Simulation summary

Crystal & Space group & Functional & Result \\
\hline
Cu9Mn2Hf3P7 & Amm2, no. 38 & PBE & unit cell volume (42 atoms) 584.2 Å³ \\
CuCaK2Cl5 & Cmc21, no. 36 & r2SCAN+rVV10 & unit cell volume 904.0 Å³; number of atoms in the cell 36; volume per atom 25.11 Å³ \\
AlNb14Ta & P4/mmm, no. 123 & r²SCAN & unit cell volume 286.9 Å³; number of formula units Z 1 \\
YAlO3 & P63cm & vdW-DF2 & unit cell volume (30 atoms) 371.8 Å³ \\